Calculated properties

- tetragonal NaK2AgO2 (No. 139): HSE06 unit cell volume (Z = 2) 258.6 Å³, volume per atom 21.55 Å³
- tetragonal Sr2IrCu3Ga4 (No. 115): r²SCAN unit cell volume 187.4 Å³, number of formula units Z 1, volume per atom 18.74 Å³
- rhombohedral Cd5Pb2S6Se (No. 160): PBEsol unit cell volume (hexagonal axes) 1160 Å³, number of atoms in the cell 42
- B2 CaCd (Pm-3m): PBEsol unit cell volume (Z = 1) 53.55 Å³
- cubic YbP (ytterbium phosphide) (No. 225): LDA unit cell volume 161.9 Å³, number of atoms in the cell 8
- cubic Cs3SeO4H (No. 215): LDA unit cell volume (9 atoms) 208.5 Å³
- trigonal LaCeCu2Si2 (No. 164): r²SCAN unit cell volume (Z = 1) 125.7 Å³
- β-RhBi2: r2SCAN+rVV10 unit cell volume (12 atoms) 305.2 Å³